Calculated properties

When C7H15NO3 [P21] is calculated with r2SCAN+rVV10, the energy above hull is 139 meV/atom, the cohesive energy is 4.30 eV/atom and the density is 1.37 g/cm³.

When cesium hexachloroprotactinate(IV) (Cs2PaCl6) [P-3m1] is calculated with r2SCAN+rVV10, the magnetic moment is 0.11 μB per atom.

We ran DFT-r2SCAN on Y2Cu2Ge3 [Cmcm] and found that its states at the Fermi level per eV per atom of its element (Y 4d) is 0.37, its states at the Fermi level per eV per atom of its element (Cu 3d) is 0.065, its states at the Fermi level per eV per atom of its element (Ge 4s) is 0.016 and its states at the Fermi level per eV per atom of its element (Ge 4p) is 0.16.

We ran DFT-r2SCAN on EuB2H6 [C2/m] and found that its volume is 8.5 Å³ per atom.

We ran DFT-HSE06 on K2Al2Sb2O7 [P-3m1] and found that its calculated band gap is 4.59 eV.

When TiPt2Zn2Ga [Pmc21] is calculated with DFT-r2SCAN, the reflectance (450 nm) is 54 %, the reflectance (550 nm) is 53 %, the reflectance (633 nm) is 51 % and the reflectance (650 nm) is 52 %.

When Tl2Sr3O6 [Pbam] is calculated with DFT-r2SCAN, the distance to the next valence band is 0.02 eV.

When CB electrons in gamma-tin(IV) nitride is calculated with r2SCAN + SOC (remark: The undoped crystal's own electrons and holes change the coefficient by 10 μV/K or more up to 10¹⁸ per cm³ at 900 K, and the second set's often at heavier doping and lower temperature too. Those values hang on the gap, and on giving electrons and holes the same relaxation time. r2SCAN usually makes a gap too narrow. HSE06 gives these bands a gap of 1.64 eV), the highest power factor over relaxation time (300 K) is 1.4 ×10¹⁰ W/(m K² s), the highest power factor over relaxation time (600 K) is 3.8 ×10¹⁰ W/(m K² s) and the highest power factor over relaxation time (900 K) is 6.8 ×10¹⁰ W/(m K² s).

When Ba9Sc2Si6O24 [R-3] is calculated with DFT-r2SCAN, the shear modulus is 52.4 GPa, the Young's modulus is 132 GPa, the Poisson ratio is 0.25, the density is 5.03 g/cm³, the hydrostatic bulk modulus is 89.5 GPa and the universal anisotropy index is 0.14.

We ran r2SCAN+U on Ca2CrO3(PO4) [Cm] and found that its elastic constant (C46) is 21.1 GPa.

When ThPuBr5 [P21/m] is calculated with r2SCAN+rVV10, the electrons per atom (filled shells, Th 6d) is 2.1, the band centre from the Fermi level (filled shells, Th 6d) is -4.45 eV, the electrons per atom (filled shells, Th 5f) is 0.6, the band centre from the Fermi level (filled shells, Th 5f) is -2.89 eV, the electrons per atom (filled shells, Pu 6d) is 1.8 and the electrons per atom (filled shells, Pu 5f) is 5.6.

When Sr2Rh2Si [C2/c] is calculated with DFT-r2SCAN, the calculated band gap is 0.00 eV.